Calculated properties

Cl4In3O4V (space group Fmm2, no. 42) was studied in rVV10 (remark: another spin order may be lower), where its total magnetization per formula unit equals 2.00 μ_B.
Within DFT-r2SCAN, Li2Pd2Bi (space group R-3m) is found to have a net moment per formula unit of 0.00 μB.
Within DFT-r2SCAN, Z-phase CrNNb is found to have a magnetic moment per formula unit of 0.00 μB.
Within DFT-r2SCAN, B2Ni13Y3 (space group P6/mmm, no. 191) (remark: the magnetic order is undecided) is found to have a total magnetization per formula unit of 0.00 μ_B.